| compound | space group | method | remark | result |
|---|---|---|---|---|
| YIn5N6 | P-3m1 | PET-OMat-S+D3(BJ) (machine-learned potential) | - | unit-cell volume (Z = 1) 156.3 Å³ |
| CuSbTe₂ | R3m, #160 | optB88-vdW | - | cell volume (hexagonal axes) 398.9 Å³; number of formula units Z 3 |
| Ga₃Al₃P₄N₂ | P3m1, #156 | TM | doubtful: the cell isn't fully relaxed | unit-cell volume 200.2 Å³; number of formula units Z 1 |
| MgZn2O3 | P63mc | rigid-ion Morse (force field) | - | volume of the conventional unit cell 141.3 Å³; number of formula units Z 2 |
| Hg₂Zn₂STe₃ | R3m, #160 | DFT (r2SCAN) | - | unit-cell volume (hexagonal axes) 709.8 Å³; number of formula units Z 3; volume per atom 29.58 Å³ |
| Pb₂Te₂Se | Cmcm, #63 | SG4 | - | cell volume 610.4 Å³; number of atoms in the cell 20; volume per atom 30.52 Å³ |
| NiAuIn2 | P-3m1 | DFT (r2SCAN) | - | volume of the conventional unit cell (4 atoms) 78.68 Å³; volume per atom 19.67 Å³ |
| Nb3Al | Immm | DFT (r2SCAN) | - | volume of the conventional unit cell (8 atoms) 141.1 Å³ |
| Tl₅IF₈ | I-4, #82 | DFT (r2SCAN) | - | volume of the conventional unit cell (Z = 2) 598.1 Å³ |
| In5Sn6 | C2/m | DFT (r2SCAN) | - | cell volume V (Z = 2) 613.7 Å³ |
| Pd₃Au₂Mg | Cmmm, #65 | PET-OMat-S (machine-learned potential) | - | unit cell volume 393.1 Å³; number of formula units Z 4 |
| Co3O(PO4)2(OH) | P1 | r²SCAN+U | - | unit cell volume 165.0 Å³; number of formula units Z 1 |
| Cd₃SeTe₂ | C2/c, #15 | MACE-MPA-0 (machine-learned potential) | - | unit cell volume 668.0 Å³; number of formula units Z 4 |
| MoCr₂ | Fd-3m, #227 | MACE-MPA-0 (machine-learned potential) | - | volume of the conventional unit cell (Z = 8) 315.3 Å³ |
| Ta6Pt8Be15 | Fm-3m | DFT (r2SCAN) | - | cell volume (Z = 4) 1379 Å³; volume per atom 11.89 Å³ |
| CuTaO₃ | C2/m, #12 | PBE0 | - | cell volume (40 atoms) 564.8 Å³ |
| cubic perovskite YAlO3 | Pm-3m | DFT-PBE | - | unit-cell volume 51.40 Å³; number of atoms in the cell 5; volume per atom 10.28 Å³ |
| MnNiSn | F-43m | DFT (r2SCAN) | - | unit-cell volume 205.1 Å³; number of formula units Z 4 |
| Sr₂Fe₂OS₂Cl₂ | I4/mmm, #139 | DFT (r2SCAN) | - | unit cell volume 348.5 Å³; number of atoms in the cell 18 |
| Al₃As₂PO₁₂ | C2, #5 | DFT (r2SCAN) | - | conventional cell volume 484.1 Å³; number of formula units Z 2; volume per atom 13.45 Å³ |
| pyrite-type SnO₂ | Pa-3, #205 | DFT-PBEsol | - | unit cell volume (Z = 4) 134.0 Å³ |
| OsSi | Pm-3m | DFT-PBE | - | cell volume V 25.90 Å³; number of atoms in the cell 2 |
| Ba₃Zn₂Pb₂Si₂ | Cm, #8 | hybrid DFT (HSE06) | - | cell volume 550.6 Å³; number of atoms in the cell 18; volume per atom 30.59 Å³ |
| NaZnInTe₃ | Cc, #9 | DFT (r2SCAN) | - | cell volume V (24 atoms) 840.0 Å³ |